First-principles data

Sr2PbO4 [Pbam]; DFT-r2SCAN; shear modulus of elasticity: 49.5 GPa; Young's modulus: 128 GPa; Poisson coefficient: 0.29; volumetric mass density: 6.75 g/cc; incompressibility K: 104 GPa; universal anisotropy: 0.27
Be1 C2 N4 Sr1 [Pnma, #62]; r2SCAN+rVV10; shear modulus of elasticity: 16 GPa; Young's modulus: 45 GPa
tricalcium uranate (Ca$_{3}$UO$_{6}$) [P2$_{1}$/c, #14]; DFT-r2SCAN; shear modulus of elasticity: 53 GPa; Young's modulus: 137 GPa
Bi5 In5 Sn2 [C2/m, #12]; r2SCAN+rVV10; shear modulus of elasticity: 6.3 GPa; Young's modulus: 18.2 GPa; Poisson coefficient: 0.43; volumetric mass density: 8.91 g/cc; incompressibility K: 45.8 GPa; universal anisotropy: 4.4
spinel disodium molybdate; r2SCAN+rVV10; shear modulus of elasticity: 35 GPa; Young's modulus: 90 GPa
Au4 Ni1 Y5 [P4/mmm, #123]; DFT-r2SCAN; shear modulus of elasticity: 32.8 GPa; Young's modulus: 88.0 GPa; Poisson coefficient: 0.34; volumetric mass density: 9.62 g/cc; incompressibility K: 93.6 GPa; universal anisotropy: 0.02
C3 Cr3 Nb1 [R3m, #160]; DFT-r2SCAN; shear modulus of elasticity: 96 GPa; Young's modulus: 244 GPa
La3As2Te [C2/m]; DFT-r2SCAN; shear modulus of elasticity: 38 GPa; Young's modulus: 96 GPa
F6 Mn2 Pb1 [Pmn2$_{1}$, #31]; r2SCAN+U; shear modulus of elasticity: 16 GPa; Young's modulus: 44 GPa
Au2 Se1 [P4/nmm, #129]; r2SCAN+rVV10; shear modulus of elasticity: 13.1 GPa; Young's modulus: 34.9 GPa; Poisson coefficient: 0.33; volumetric mass density: 10.9 g/cc; incompressibility K: 29.5 GPa; universal anisotropy: 4.7
As2 La1 Pd2 [P4/nmm, #129]; DFT-r2SCAN; shear modulus of elasticity: 38.7 GPa; Young's modulus: 105 GPa; Poisson coefficient: 0.35; volumetric mass density: 8.45 g/cc; incompressibility K: 117 GPa; universal anisotropy: 0.16
B1 Co1 Ta1 [Pmmn, #59]; DFT-r2SCAN; shear modulus of elasticity: 182 GPa; Young's modulus: 449 GPa; Poisson coefficient: 0.24; volumetric mass density: 12.8 g/cc; incompressibility K: 284 GPa; universal anisotropy: 0.30
titanium silicocarbide (Ti$_{3}$SiC$_{2}$) [P6$_{3}$/mmc, #194]; DFT-r2SCAN; shear modulus of elasticity: 148 GPa; Young's modulus: 354 GPa; vs expt.: shear modulus = 143 GPa (polycrystal, ultrasound), Young's modulus = 320 GPa
Ba3 Lu2 O5 Se1 [P4/mmm, #123]; DFT-r2SCAN; shear modulus of elasticity: 36.8 GPa; Young's modulus: 95.6 GPa; Poisson coefficient: 0.30; volumetric mass density: 7.10 g/cc; incompressibility K: 73.9 GPa; universal anisotropy: 0.87
Ag7 Sn1 [P$\bar{6}$m2, #187]; DFT-PBEsol; shear modulus of elasticity: 32 GPa; Young's modulus: 87 GPa
Ca3Al2P4 [C2/c]; r2SCAN+rVV10; shear modulus of elasticity: 41 GPa; Young's modulus: 100 GPa
TiCrAs2 [P-3m1]; DFT-r2SCAN; shear modulus of elasticity: 70.6 GPa; Young's modulus: 173 GPa; Poisson coefficient: 0.23; volumetric mass density: 6.08 g/cc; incompressibility K: 106 GPa; universal anisotropy: 0.71
Ba1 Ge3 O9 Sn1 [P$\bar{6}$c2, #188]; DFT-r2SCAN; shear modulus of elasticity: 42.1 GPa; Young's modulus: 111 GPa; Poisson coefficient: 0.32; volumetric mass density: 4.79 g/cc; incompressibility K: 102 GPa; universal anisotropy: 0.05
F7 Hf1 Y1 [P2$_{1}$, #4]; DFT-r2SCAN; shear modulus of elasticity: 32.7 GPa; Young's modulus: 81.7 GPa; Poisson coefficient: 0.25; volumetric mass density: 4.81 g/cc; incompressibility K: 52.0 GPa; universal anisotropy: 3.1
B1 Fe2 Ni1 [I$\bar{4}$, #82]; DFT-r2SCAN; shear modulus of elasticity: 95.4 GPa; Young's modulus: 250 GPa; Poisson coefficient: 0.31; volumetric mass density: 7.79 g/cc; incompressibility K: 216 GPa; universal anisotropy: 0.50
MgGa2As2 [R-3m]; DFT-r2SCAN; shear modulus of elasticity: 39.0 GPa; Young's modulus: 97.6 GPa; Poisson coefficient: 0.25; volumetric mass density: 4.91 g/cc; incompressibility K: 65.8 GPa; universal anisotropy: 0.25
Au1 La1 Sn1 [P6$_{3}$mc, #186]; DFT-r2SCAN; shear modulus of elasticity: 36.4 GPa; Young's modulus: 93.6 GPa; Poisson coefficient: 0.29; volumetric mass density: 9.54 g/cc; incompressibility K: 66.7 GPa; universal anisotropy: 0.97
Pt3 Zn8 [C2/m, #12]; DFT-r2SCAN; shear modulus of elasticity: 51.4 GPa; Young's modulus: 139 GPa; Poisson coefficient: 0.35; volumetric mass density: 12 g/cc; incompressibility K: 153 GPa; universal anisotropy: 2.2
strontium pyrotantalate (Sr$_{2}$Ta$_{2}$O$_{7}$) [C2/m, #12]; DFT-r2SCAN; shear modulus of elasticity: 25.2 GPa; Young's modulus: 69.1 GPa; Poisson coefficient: 0.37; volumetric mass density: 5.50 g/cc; incompressibility K: 87.5 GPa; universal anisotropy: 1.8
monoclinic LaPt$_{2}$Ge$_{2}$ [P2$_{1}$/c, #14]; DFT-r2SCAN; shear modulus of elasticity: 50.5 GPa; Young's modulus: 135 GPa; Poisson coefficient: 0.33; volumetric mass density: 11.5 g/cc; incompressibility K: 136 GPa; universal anisotropy: 0.24
Nb9 Rh1 Se20 [P$\bar{1}$, #2]; r2SCAN+rVV10; shear modulus of elasticity: 25 GPa; Young's modulus: 61 GPa
Au1 La2 Ni3 Si4 [P$\bar{4}$m2, #115]; DFT-r2SCAN; shear modulus of elasticity: 69.0 GPa; Young's modulus: 176 GPa; Poisson coefficient: 0.27; volumetric mass density: 7.52 g/cc; incompressibility K: 130 GPa; universal anisotropy: 0.46
Nb1 Ni4 Zn3 [R$\bar{3}$m, #166]; DFT-r2SCAN; shear modulus of elasticity: 36.6 GPa; Young's modulus: 103 GPa; Poisson coefficient: 0.40; volumetric mass density: 8.83 g/cc; incompressibility K: 177 GPa; universal anisotropy: 27
Co2 Ni3 Ti4 [C2/m, #12]; DFT-r2SCAN; shear modulus of elasticity: 53.7 GPa; Young's modulus: 145 GPa; Poisson coefficient: 0.35; volumetric mass density: 6.91 g/cc; incompressibility K: 159 GPa; universal anisotropy: 1.6
L12 Pd$_{3}$Pt [Pm$\bar{3}$m, #221]; DFT-r2SCAN; shear modulus of elasticity: 61.2 GPa; Young's modulus: 167 GPa; Poisson coefficient: 0.36; volumetric mass density: 14.2 g/cc; universal anisotropy: 0.95
Ga1 Mg2 N4 V1 [Pmn2$_{1}$, #31]; DFT-r2SCAN; shear modulus of elasticity: 69.9 GPa; Young's modulus: 182 GPa; Poisson coefficient: 0.30; volumetric mass density: 3.95 g/cc; incompressibility K: 155 GPa; universal anisotropy: 0.15
As2 Ba1 Mn1 O8 [C2/m, #12]; r2SCAN+U; shear modulus of elasticity: 44.5 GPa; Young's modulus: 109 GPa; Poisson coefficient: 0.23; volumetric mass density: 4.65 g/cc; incompressibility K: 57.8 GPa; universal anisotropy: 0.82